Simulation summary

With HSE06 hybrid DFT, we obtain for Cd$_{4}$Pd$_{2}$GaAl in P$\bar{6}$m2, hexagonal (remark: doubtful: it includes the strain energy of another functional's geometry) a ΔE$_{f}$ of -0.42 eV/atom.
With vdW-DF2, we obtain for a neutral vacant C site in YPt$_{2}$B$_{2}$C in I4/mmm, tetragonal (relative to the pure elements, supercell of 30 atoms) an energy of formation of 1.81 eV.
Calculations on GdCuTeS in P2$_{1}$/c, monoclinic with r2SCAN meta-GGA yield an abs(C$_{Q}$) for S of 4.98 MHz and a highest NQR transition frequency for S of 2.63 MHz.
Calculations on Sr2ZnSi2O7 in P-421m (at 600 K) with r2SCAN meta-GGA yield a size of cubic forces relative to harmonic forces in per cent for classical thermal motion of 20, a four-phonon scattering as a percentage of all scattering of heat-carrying phonons of 19 and a percentage of lattice thermal conductivity from wave-like tunnelling of 37.
Calculations on the interface between silver and a-ZrO$_{2}$ with r2SCAN meta-GGA (remark: a learned potential made the glass; this method failed a lab check: effective work function on HfO₂) yield an effective work function of 4.04 eV.
With r2SCAN meta-GGA, we obtain for Y$_{3}$CoAl$_{3}$ in Cmcm, orthorhombic a volume of 22.3 Å3/atom.
With r2SCANh, we obtain for Ag$_{2}$HgGeTeSe$_{3}$ in Cm, monoclinic a calculated bandgap of 0.41 eV.
Calculations on cubic titanium carbide (100) with a cubic FeCo(110) overlayer with r2SCAN+rVV10 yield a work of separation W$_{sep}$ of 3.31 J/m^2, a minimum atom–atom distance between film and substrate of 2.00 Å and a contact potential difference Φ(FeCo) − Φ(TiC) of 0.392 eV.
Calculations on a bilayer with tin selenide on top of gallium selenide with HSE06 with r2SCAN's spin-orbit shift yield a calculated band gap of GaSe of 2.98 eV and a calculated band gap of SnSe of 1.51 eV.
With HSE06 hybrid DFT, we obtain for S incorporated on the O sublattice in Sc$_{2}$(SeO$_{3}$)$_{3}$ in P6$_{3}$/m, hexagonal (Wyckoff position 12i (0.17, 0.75, 0.58)) (remark: further charges may be stable) a (3+/4+) CTL above the VBM of 1.18 eV, a (3+/4+) CTL below the CBM of 4.53 eV, a (2+/3+) CTL above the VBM of 1.56 eV, a (2+/3+) CTL below the CBM of 4.15 eV, a (0/2+) CTL above the VBM of 1.62 eV and a (0/2+) CTL below the CBM of 4.10 eV.
With r2SCAN+rVV10, we obtain for KAuO2 in Pmmm a bulk modulus B of 63 GPa.
Calculations on NO$_{3}$Br in P2$_{1}$2$_{1}$2$_{1}$, orthorhombic with r2SCAN and r2SCAN+rVV10 (remark: signs depend on the cell's orientation) yield a 41 component of the linear electro-optic tensor r of -0.30 pm/V, a 52 component of the linear electro-optic tensor r of -0.25 pm/V and a 63 component of the linear electro-optic tensor r of 0.20 pm/V.
With rev-vdW-DF2, we obtain for Sc2CuAlO5 in P3m1 (on the lattice of Sc2CuGaO5) (remark: doubtful: the gap is so narrow that the bands may be crossed or inverted) a calculated smallest valence-to-conduction band gap at the same k-point of 0.068 eV.
With r2SCAN meta-GGA, we obtain for Sc$_{2}$NiPt in Fm$\bar{3}$m, cubic a reflectance trough wavelength of 460 nm and a reflectance at the dip minimum of 27 %.
Calculations on Na$_{2}$Si$_{2}$O$_{5}$ in P2$_{1}$/c, monoclinic with HSE06 hybrid DFT yield a calculated bandgap of 6.38 eV.
With r2SCAN meta-GGA, we obtain for La$_{3}$Ga$_{5}$O$_{12}$ in Ia$\bar{3}$d, cubic a ∂E$_{g}$/∂p of 36.4 meV/GPa, a calculated change in band gap per unit volumetric strain of -5.86 eV, a calculated rate of change of the minimum vertical gap with the natural logarithm of volume of -5.86 eV and a bulk modulus (K) of 161 GPa.
Calculations on Cl incorporated on the O sublattice in Y$_{2}$Mo$_{3}$O$_{12}$ in P$\bar{4}$2$_{1}$m, tetragonal (Wyckoff site 8f, x = 0.04, y = 0.81, z = 0.1) with r2SCAN with HSE06 band edges yield a (0/1+) CTL above the VBM of 4.00 eV and a donor ionization energy (0/1+) of 1.02 eV.
Calculations on Al$_{3}$CrS$_{6}$ in R3, rhombohedral with r2SCAN meta-GGA yield a max. atomic-sphere spin moment m$_{s}$ of 2.71 Bohr magnetons.
With r2SCAN meta-GGA, we obtain for TiTaMo$_{4}$ in Cmmm, orthorhombic an unscreened Drude ħω_p of 6.41 eV, a smallest eigenvalue of the unscreened plasma frequency tensor of 5.15 eV, a lowest-energy plasmon of 10.96 eV, an opaque-surface solar absorptance α$_{sol}$ of 36 %, a visible light transmission (VLT) through a 10 nm film of 15 % and a spectral width of the indefinite-permittivity range of 0.00 eV.
Calculations on In$_{2}$Al$_{2}$NSb$_{3}$ in P3m1, trigonal with PET-OMAD-S (machine-learned potential) yield a lowest zone-center optical phonon frequency (negative if imaginary) of 31.14 1/cm.
With r2SCAN+rVV10, we obtain for NaLiCeBr6 in P-31c a formation energy relative to the convex hull of 4 meV per atom, an atomization energy per atom of 3.53 eV/atom and a ρ of 3.99 g/cm^3.
With r2SCAN+rVV10 with HSE06 band edges, we obtain for As on the In site in chalcopyrite In$_{0.5}$Ga$_{0.5}$As (at the allowed chemical potentials that minimize its formation energy) a ΔE$_{f}$(q = +2) with the Fermi energy at the VBM of 0.69 eV, a ΔE$_{f}$(q = +1) with the Fermi energy at the VBM of 0.84 eV, a ΔE$_{f}$(q = 0) with the Fermi energy at the VBM of 1.39 eV and a ΔE$_{f}$(q = -1) with the Fermi energy at the VBM of 2.90 eV.
With r2SCAN meta-GGA, we obtain for CaYIrGe$_{2}$ in C2/m, monoclinic a closest Ir–Ge contact distance of 2.46 Å, a closest Y–Ge contact distance of 2.99 Å and a closest Ca–Ge contact distance of 3.06 Å.
With HSE06 hybrid DFT, we obtain for Os incorporated on the Mg site in Al$_{2}$MgO$_{4}$ glass (remark: this method missed its lab check; a learned potential made the glass; often inside a band) a standard deviation of the site distribution of vertical levels for the +2 to +3 transition, referenced to the valence band top of 0.43 eV and a standard deviation of the site distribution of vertical levels for the 0 to -1 transition, referenced to the valence band top of 0.28 eV.
Calculations on Ti$_{3}$CPN in P$\bar{3}$m1, trigonal with r2SCAN meta-GGA yield a Bader volume averaged over Ti sites of 8.4 Å³, a Bader volume averaged over C sites of 13.0 Å³, a Bader volume averaged over P sites of 18.9 Å³ and a Bader volume averaged over N sites of 11.8 Å³.
Calculations on SiTe in Cmc21 with r2SCAN+rVV10 yield a single-axis rms displacement u$_{rms}$ (Si, 298 K) of 0.110 Å and a single-axis rms displacement u$_{rms}$ (Te, 298 K) of 0.122 Å.
Calculations on RuNi$_{2}$Al$_{3}$ in P$\bar{3}$m1, trigonal (biaxially strained by +0.75% in the (11$\bar{2}$0) plane) with PBEsol+DMFT yield a calculated bandgap of 0.00 eV.
With r2SCAN meta-GGA, we obtain for Cs2Zn3O4 in Ibam (at 300 K) an a-axis κ$_{ph}$ within one 100 nm crystallite of 3.4 W m⁻¹ K⁻¹, a κ$_{L}$ along b in a single 100 nm grain of 2.4 W m⁻¹ K⁻¹ and a c-axis lattice thermal conductivity of a single 100 nm grain of 0.94 W m⁻¹ K⁻¹.
With r2SCAN+rVV10, we obtain for BaAg2(CO3)2 in P-3 an EFG tensor eigenvalue V$_{zz}$ for C of 2.93 ×10²¹ V/m², an electric field gradient asymmetry η at the carbon nucleus of 0.00, an EFG tensor eigenvalue V$_{zz}$ for O of 12.2 ×10²¹ V/m², an electric field gradient asymmetry η at the oxygen nucleus of 0.71, an abs(C$_{Q}$) for O of 7.57 MHz and a highest NQR transition frequency for O of 2.10 MHz.
With r2SCAN meta-GGA, we obtain for Pb$_{4}$GeS$_{5}$ in I4, tetragonal (biaxially strained by -2.4% in the (001) plane) a volume of 24.7 Å3/atom.
With r2SCAN shifted to the HSE06 gap + SOC, we obtain for Na$_{3}$TlAt$_{4}$ in Cmmm, orthorhombic a calculated excess of the optical onset over the energy gap of 0.10 eV, a direct absorption edge (α = 10 μm⁻¹) of 2.99 eV, a direct contribution to the absorption coefficient at 589 nm of 0.00 per μm and an ideal solar conversion efficiency of a 0.5 micron thick PV cell without phonon-assisted absorption of 8.4 %.
Calculations on La$_{2}$Pd$_{3}$Ag in Pnma, orthorhombic with r2SCAN meta-GGA yield a 5d-projected local density of states at the Fermi level per eV per lanthanum atom of 0.82, a 4f-projected local density of states at the Fermi level per eV per lanthanum atom of 0.067, a 4d-projected local density of states at the Fermi level per eV per palladium atom of 0.15 and a 4d-projected local density of states at the Fermi level per eV per silver atom of 0.056.